First-principles data

Task: estimate the DFT-HSE06 result for MnCuSeI (P3m1, #156).
Answer: theoretical bandgap 3.22 eV

Task: estimate the r²SCAN+U result for VCrCl4 (P2/m, #10).
Answer: formation enthalpy -1.44 eV/atom

Q: What does DFT-r2SCAN give for Zn2CaN2 (P-3m1, #164)?
A: The maximum eigenvalue of the hole effective-mass tensor is 1.55 mₑ, the separation ΔE between the top valence band and the next lower band at the hole band edge is 0.00 eV, the min[E_CB2(k) − E_CB1(k)] for k near the CBM is 2.47 eV, the closest approach in energy of the top valence band to the next lower band around the VBM is 0.00 eV, the absolute CBM offset between spin channels is 0.00 eV and the absolute VBM offset between spin channels is 0.00 eV.

Task: estimate the r²SCAN+rVV10 result for NiCr3Zr2 (Cmcm, #63).
Answer: largest atomic magnetic moment 2.54 μ_B, Js 0.28 T, absolute DOS spin polarization at EF 15 % and FM stabilisation energy against the most favourable competing order -164 meV per magnetic atom

Q: What does r²SCAN+rVV10 give for HgKAs (P63/mmc, #194)?
A: The D_calc is 6.01 g/cm3, the energy relative to the most stable decomposition products is -40 meV/atom, the cohesive energy Ec is 2.03 eV/atom and the DOS at EF is 0.03 per eV per atom.

Task: estimate the DFT-PBEsol result for cristobalite-like boron phosphate (+2% (100) biaxial strain).
Answer: hole effective mass (harmonic mean over directions) 3.788 mₑ, G_VRH 59.37 GPa, Young's modulus E in the Hill approximation 127.8 GPa, E(ε) − E(0) 4.834 meV/atom and average in-plane stress (σxx + σyy)/2 (tensile > 0) 3.723 GPa

Task: estimate the DFT-r2SCAN result for Bi2CdEu (I4/mmm, #139).
Answer: D_calc 9.41 g/cm3, energy relative to the most stable decomposition products -11 meV/atom, cohesive energy Ec 2.54 eV/atom and DOS at EF 0.40 per eV per atom

Q: What does DFT-r2SCAN give for SnPdRhLi (F-43m, #216)?
A: The formation enthalpy is -0.60 eV/atom.

Q: What does PET-OMat-S (machine-learned potential) give for ordered Sc0.5In0.5N (R-3m, #166)?
A: The lowest optical-branch frequency at the BZ center (negative for an imaginary mode) is 96.44 cm⁻¹, the average κL at 300 K is 7.209 W/(m K), the κL (⊥ c, 300 K) is 8.335 W/(m K), the κL,c(300 K) is 4.956 W/(m K) and the mean κ_lat of the monoisotopic crystal at T = 300 K is 7.212 W/(m K).

Q: What does DFT (LDA) give for TaZrTe4 (P-3m1, #164)?
A: The theoretical bandgap is 0.00 eV.

Q: What does PET-OMAD-S (machine-learned potential) give for Al2RhNi (P4/mmm, #123) (remark: without LO-TO splitting)?
A: The highest Γ-point phonon frequency is 388 cm⁻¹.

Task: estimate the PET-OMAD result for TaSbAs (C2/m).
Answer: (∂P/∂T)_V at 300 K (MLIP) 2.69 MPa/K

Task: estimate the DFT-PBE result for fluorite-type lutetium dihydride (Fm-3m, #225).
Answer: density of states N(E) averaged over approximately EF ± 0.2 eV 0.194 states/eV per atom and average electron speed at the Fermi level 7.182 10⁵ m/s

Q: What does DFT-r2SCAN give for Pd3Ni5 (P4/mmm, #123)?
A: The V/N is 12.3 Å3/atom.

Task: estimate the DFT-r2SCAN result for LiLaSiO4 (lithium lanthanum orthosilicate) (I-4, #82).
Answer: D_calc 4.56 g/cm3, energy relative to the most stable decomposition products 40 meV/atom and cohesive energy Ec 6.27 eV/atom

Task: estimate the PET-OMat-S (machine-learned potential) result for Ag3Ni (P-6m2, #187).
Answer: formation enthalpy 0.16 eV/atom

Q: What does DFT-PBE give for CuPt-ordered GaP0.5As0.5?
A: The lowest optical-branch frequency at the BZ center (negative for an imaginary mode) is 69.26 cm⁻¹.

Q: What does DFT-r2SCAN give for PbTh2N2 (I4/mmm) (wavelength: 633, thickness: 10)?
A: The CIE b* is -21, the C* value in CIELAB colour space is 22, the integrated solar absorptance A_sol of an optically flat surface is 55 %, the T_vis (10 nm film) is 69 % and the hyperbolic bandwidth is 1.13 eV.

Q: What does HSE (33% exact exchange) with charged-cell correction give for ZnO:Li ([Li] = 10^15 cm⁻³, growth temperature 1050 °C, anion share 0.87)?
A: The acceptor level above the valence band maximum is 0.499 eV.

Task: estimate the HSE06 with charge correction, and PBE+U band edges corrected to HSE06 result for the Ca point defect in the Ga31In5N36 host.
Answer: defect level (VBM = 0) 0.6967 eV and emission energy 1.55 eV

Q: What does DFT-PBE give for ordered Cd0.5Zn0.5Te (11-20) (P3m1, #156) (d_slab = 4.5 Å)?
A: The VBM depth below vacuum is 5.61 eV.

Q: What does r²SCAN+rVV10 give for SnGe4Te5 (R3m)?
A: The formation enthalpy is -0.08 eV/atom.

Q: What does HSE06@PBE give for zinc-blende GaP (F-43m) (at 1 GPa)?
A: The theoretical bandgap is 2.25 eV.
When GaP (F-43m) at ambient pressure is measured, the band gap is 2.26 eV (approximate).

Q: What does DD-r²SCANH with spin-orbit coupling give for scheelite yttrium phosphate?
A: The minimum direct energy gap less the fundamental gap with the dielectric-dependent hybrid DD-r²SCANH is 0.05 eV.

Task: estimate the PET-OMat-S (machine-learned potential) result for B2 NiMn (Pm-3m).
Answer: formation enthalpy -0.07 eV/atom

Task: estimate the DFT-r2SCAN result for AlPtTi2 (I4/mmm, #139).
Answer: in-plane ρλ product 5.631 10⁻¹⁶ Ω m² and ρ0λ along c 11.82 10⁻¹⁶ Ω m²

Q: What does PET-MAD, harmonic (on a structure that the potential relaxed and DFT didn't) give for CdPdBa2 (Amm2, #38)?
A: The lowest zone-center optical phonon frequency (MLIP, imaginary shown as negative) is 53 cm⁻¹, the highest Γ-point phonon frequency without LO-TO splitting (machine-learning potential) is 127 cm⁻¹, the phonon ω_min over cell-doubling q (ML potential, < 0 if imaginary) is 24 cm⁻¹, the most negative phonon frequency (MLIP, 0 if no imaginary modes) is 0 cm⁻¹, the maximum phonon frequency (machine-learning potential) is 127 cm⁻¹ and the mean phonon frequency ⟨ω⟩ (MLIP) is 73 cm⁻¹.

Task: estimate the r²SCAN+rVV10 result for UHg3O6 (R-3, #148).
Answer: bulk modulus B 64 GPa

Task: estimate the AIREBO (force field) result for diamond (carbon) (biaxially strained by +1% in the (111) plane, cell otherwise fixed).
Answer: E(ε) − E(0) 4.798 meV/atom and average in-plane stress (σxx + σyy)/2 (tensile > 0) 13.31 GPa

Q: What does DFT-r2SCAN give for SnAg2Au (P-6m2, #187)?
A: The density of states N(E) averaged over approximately EF ± 0.2 eV is 0.275 states/eV per atom, the average electron speed at the Fermi level is 12.09 10⁵ m/s, the direction-averaged Drude plasma frequency is 8.384 eV, the Drude ħω_p (ab-plane component) is 8.859 eV, the intraband plasma frequency ωp (E ∥ c) is 7.343 eV and the direction-averaged ρλ is 9.620 10⁻¹⁶ Ω m².

Q: What does DFT-HSE06 give for Rb3As2Cl9 (P-3m1, #164)?
A: The theoretical direct band gap is 3.06 eV.

Task: estimate the WC result for cubic barium fluoride (-1% (111) biaxial strain).
Answer: theoretical bandgap 6.91 eV
In the lab, unstrained BaF2 (Fm-3m) shows a band gap of 10.6 eV.